DFT results

With r²SCAN+U, we obtain for Sr2CuAs2O8 (C2/m, No. 12) (remark: the magnetic order is undecided) a total spin moment of 1.00 μB per formula unit.
Calculations on Cs2CdSnTe4 (I-42m, No. 121) with r²SCAN+rVV10 yield a total spin moment of 0.00 μB per formula unit.